First-principles data

## FeRu(BO₃)₂ (R-3, No. 148)
r2SCAN+U results
unit cell volume (hexagonal axes, 30 atoms): 273.9 Å³

## Sr₂PbNbO₆ (P4/mmm, No. 123)
MACE-MPA-0 (machine-learned potential) results
unit cell volume: 155.1 Å³
number of atoms in the cell: 10

## Si₅GeP₈ (Pm, No. 6)
PET-OMat-S (machine-learned potential) results
unit cell volume: 289.3 Å³
number of formula units Z: 1
volume per atom: 20.66 Å³

## Pd₆Au₅In (Immm, No. 71)
PET-OMat-S (machine-learned potential) results
unit cell volume (Z = 2): 402.4 Å³

## ZnGa₂SiAs₄ (I-42m, No. 121)
OFR2 results
unit cell volume: 349.0 Å³
number of formula units Z: 2

## BaRuCdH₆ (Cm, No. 8)
rev-vdW-DF2 results
unit cell volume: 218.3 Å³
number of formula units Z: 2
volume per atom: 12.13 Å³

## Sc₂PdGa₃ (P3m1, No. 156)
PBEsol results
unit cell volume (Z = 1): 104.5 Å³

## LiMnSiO4 (Cmcm)
r2SCAN+U results
unit cell volume: 273.0 Å³
number of atoms in the cell: 28